Computed values

Q: What does HSE06 hybrid DFT give for CaHgGa2Cl8 (calcium mercury gallium chloride) (space group R-3)?
A: The calculated lowest direct bandgap is 3.50 eV, the calculated SOC-corrected band gap is 3.39 eV and the calculated smallest same-k valence-to-conduction gap with SOC is 3.52 eV.